DFT results

Formula, Space group, Theory, Calculated E_CBM − E_VBM in the gapped spin channel [eV]
Cs2KPa3S8, Cm, r²SCAN+rVV10, 2.46
LiSr₂RhO₆, Fm3̄m, r²SCAN, 3.47